Al₃Ga₄P₇ (R3m, No. 160) was studied in DFT (r2SCAN), where its unit cell volume (hexagonal axes) equals 856.2 Å³ and its number of formula units Z equals 3.
Within DFT-PBE, silver indium oxide (R3̄m, No. 166) is found to have a volume of the conventional unit cell (hexagonal axes, Z = 3) of 166.0 Å³.
Within PET-OMAD-S (machine-learned potential), GaPtTiLi (P4̄3m, No. 215) is found to have a unit cell volume of 228.8 Å³ and a number of atoms in the cell of 16.
WRu6Ti5 (Cmmm) was studied in hybrid DFT (HSE06), where its unit cell volume (Z = 2) equals 343.1 Å³.
Within DFT (r2SCAN), Th2PO2I (P4mm) is found to have a unit cell volume (6 atoms) of 134.9 Å³.
Within SevenNet-l3i5 (machine-learned potential), AgLaBaO₄ (I4mm, No. 107) is found to have a unit-cell volume of 227.1 Å³ and a number of formula units Z of 2.
Within DFT-PBEsol, Ir₈Ge (I4/mmm, No. 139) is found to have a cell volume V of 254.4 Å³, a number of formula units Z of 2 and a volume per atom of 14.13 Å³.
MnTl₂LiBr₆ (P2₁/c, No. 14) was studied in r²SCAN+U+rVV10, where its cell volume V (Z = 2) equals 560.4 Å³.
Ni₂Si₃ (P6₃/mmc, No. 194) was studied in DFT (r2SCAN), where its cell volume (10 atoms) equals 128.3 Å³.
Within DFT-PBEsol, RhV (Cmmm, No. 65) is found to have a unit cell volume (Z = 4) of 105.2 Å³.
CuTa (P4/mmm, No. 123) was studied in DFT (r2SCAN), where its unit-cell volume (2 atoms) equals 29.77 Å³ and its volume per atom equals 14.89 Å³.
Ga₂LiSc₂ (P4/mbm, No. 127) was studied in GAM (remark: doubtful: it relaxed to a cell whose proportions differ from the given one's by over 8%), where its volume of the unit cell (Z = 2) equals 194.7 Å³.
Within r²SCAN+U, FeCuPrBaO₅ (P4mm, No. 99) is found to have a cell volume V of 121.0 Å³ and a number of formula units Z of 1.
Within hybrid DFT (HSE06), CoGdGe₃ (Fmm2, No. 42) is found to have a cell volume of 349.5 Å³, a number of formula units Z of 4 and a volume per atom of 17.47 Å³.
AlMnCuF₆ (P3̄1c, No. 163) was studied in PBE+U, where its unit cell volume (Z = 2) equals 218.2 Å³.
GaCuYCa (F4̄3m, No. 216) was studied in DFT-PBEsol, where its unit cell volume (Z = 4) equals 345.0 Å³ and its volume per atom equals 21.56 Å³.
HZnOF (Pnma, No. 62) was studied in DFT (LDA), where its conventional cell volume (16 atoms) equals 143.4 Å³ and its volume per atom equals 8.964 Å³.
Within DFT-PBEsol, AgInS2 (Aem2) is found to have a cell volume (Z = 8) of 767.3 Å³ and a volume per atom of 23.98 Å³.
ScLu2AlO6 (C2/m) was studied in DFT-PBEsol, where its cell volume (20 atoms) equals 219.7 Å³ and its volume per atom equals 10.98 Å³.
Sr2Cu3O4Br2 (I4/mmm) was studied in MACE-MPA-0 (machine-learned potential), where its unit cell volume (22 atoms) equals 421.6 Å³.
Within DFT-PBEsol, SbAlTe3 (P21/m) is found to have a unit cell volume (10 atoms) of 349.9 Å³ and a volume per atom of 34.99 Å³.
Within hybrid DFT (HSE06), cubic BaSnO3 (Pm-3m) is found to have a unit cell volume (5 atoms) of 70.01 Å³.
TlO₃Cl (R3m, No. 160) was studied in DFT (r2SCAN), where its cell volume (hexagonal axes, Z = 3) equals 256.6 Å³.
MnFe4Co2Pd (I4/mmm) was studied in DFT-PBEsol, where its unit cell volume (Z = 2) equals 188.2 Å³ and its volume per atom equals 11.76 Å³.
Within DFT (r2SCAN), CsCaCl3 (P4/mbm) (remark: doubtful) is found to have a cell volume (10 atoms) of 316.5 Å³ and a volume per atom of 31.65 Å³.
Within optB88-vdW, zinc-blende SnC (F-43m) is found to have a volume of the unit cell of 136.1 Å³, a number of atoms in the cell of 8 and a volume per atom of 17.01 Å³.
ScYS₂ (R3̄m, No. 166) was studied in DFT (r2SCAN), where its cell volume (hexagonal axes) equals 232.6 Å³ and its number of atoms in the cell equals 12.
LuSeF (Cmcm, No. 63) was studied in SOGGA, where its unit cell volume (Z = 4) equals 240.4 Å³.
Within DFT-PBEsol, Ba₂OPo (P4/nmm, No. 129) is found to have a unit-cell volume (Z = 2) of 255.5 Å³.
Al₁₂P₉SbAs₂ (Cm, No. 8) was studied in DFT (r2SCAN), where its cell volume (Z = 2) equals 1033 Å³.
UY₃S₆ (P2₁/m, No. 11) was studied in DFT (r2SCAN), where its volume of the unit cell (20 atoms) equals 471.4 Å³ and its volume per atom equals 23.57 Å³.
PtCoSr₃O₆ (C2/c, No. 15) was studied in r²SCAN+U, where its unit cell volume (44 atoms) equals 598.4 Å³ and its volume per atom equals 13.60 Å³.